Simulation summary

Crystal, Space group, Functional, Remark, Result
Ru4PtNi, Pm, PBEsol, -, conventional cell volume 158.3 Å³; number of formula units Z 2; volume per atom 13.19 Å³
Ga41V8, "R-3, no. 148", r2SCAN, -, "conventional cell volume (hexagonal axes, 147 atoms) 2452 Å³"
SnZr2Ba3O9, "P-3m1, no. 164", PET-OMAD-S (machine-learned potential), -, conventional cell volume 216.2 Å³; number of atoms in the cell 15; volume per atom 14.41 Å³
MoCrSi2C4, "P3m1, no. 156", PET-OMat-S (machine-learned potential), -, conventional cell volume 179.2 Å³; number of formula units Z 2; volume per atom 11.20 Å³
Zn3Mn2Sb4, "P2_1, no. 4", r²SCAN+rVV10, -, conventional cell volume 1580 Å³; number of atoms in the cell 72
Bi6Al2Ca5, "Pbam, no. 55", r²SCAN+rVV10, -, conventional cell volume (26 atoms) 793.3 Å³; volume per atom 30.51 Å³
ordered W0.5Mo0.5, "Cmmm, no. 65", r2SCAN, -, conventional cell volume 62.84 Å³; number of atoms in the cell 4; volume per atom 15.71 Å³
Sr2Mg6Ge3, P-62m, r2SCAN, -, conventional cell volume 273.1 Å³; number of atoms in the cell 11
InAl2P2As, Imm2, r2SCAN, -, conventional cell volume 273.8 Å³; number of formula units Z 2
CaFe2Si2, I4/mmm, r2SCAN, doubtful, conventional cell volume (Z = 2) 156.1 Å³
BiSr2SbO6, "P2_1/c, no. 14", r2SCAN, -, conventional cell volume (Z = 2) 294.2 Å³; volume per atom 14.71 Å³
double perovskite IrMgLa2O6, -, r2SCAN, -, conventional cell volume 248.8 Å³; number of formula units Z 2; volume per atom 12.44 Å³
Ir7OsSc8, "Pm-3m, no. 221", r2SCAN, -, conventional cell volume 264.3 Å³; number of atoms in the cell 16; volume per atom 16.52 Å³
Zr5Se4, I4/m, HISS, -, conventional cell volume (18 atoms) 393.4 Å³; volume per atom 21.85 Å³
monoclinic KClO3, -, vdW-DF-cx, -, conventional cell volume 175.2 Å³; number of formula units Z 2
cubic double perovskite TaAlSr2O6, -, SevenNet-l3i5 (machine-learned potential), -, conventional cell volume 486.1 Å³; number of atoms in the cell 40
AgAu2Y3, "P4/mmm, no. 123", PBEsol, -, conventional cell volume 135.5 Å³; number of formula units Z 1
Zn6AuPt2, "C2/m, no. 12", PBEsol, -, conventional cell volume (Z = 2) 255.6 Å³
PbHfO3, R-3, r²SCAN+rVV10, -, "conventional cell volume (hexagonal axes, Z = 6) 491.7 Å³"
HfTe, "P-6m2, no. 187", PBEsol, -, conventional cell volume 45.35 Å³; number of formula units Z 1
TaNi2Al5, I4/mmm, r2SCAN, -, conventional cell volume (16 atoms) 219.7 Å³
ordered Mg0.2Cd0.2Zn0.6Te, "R3m, no. 160", PBEsol, -, "conventional cell volume (hexagonal axes, 30 atoms) 904.7 Å³"
BeS, "P4_2/mnm, no. 136", r²SCAN+rVV10, -, conventional cell volume (8 atoms) 119.9 Å³
AlScY6N8, "C2/m, no. 12", PBEsol, -, conventional cell volume 422.3 Å³; number of formula units Z 2; volume per atom 13.20 Å³
Pu4O4ICl3, "I4mm, no. 107", SevenNet-0 (machine-learned potential), -, conventional cell volume 491.2 Å³; number of formula units Z 2
W6AlSiC4, P-6m2, PET-OMat-S (machine-learned potential), -, conventional cell volume (12 atoms) 147.8 Å³
Th5GeSe4, "Immm, no. 71", r2SCAN, -, conventional cell volume (20 atoms) 533.8 Å³
Sr12As6N, "R-3, no. 148", r²SCAN+rVV10, -, conventional cell volume (hexagonal axes) 1916 Å³; number of atoms in the cell 57
zinc-blende SiGe, -, GFN1-xTB (tight binding), -, conventional cell volume 185.1 Å³; number of formula units Z 4; volume per atom 23.14 Å³
Tl3TaSe4, I-43m, HSE06, -, conventional cell volume 517.0 Å³; number of formula units Z 2
SnSr2S3Se, "Ama2, no. 40", MACE-MPA-0 (machine-learned potential), -, conventional cell volume (Z = 4) 802.2 Å³; volume per atom 28.65 Å³
LiScPdSn, F-43m, HSE06, -, conventional cell volume (16 atoms) 272.6 Å³; volume per atom 17.04 Å³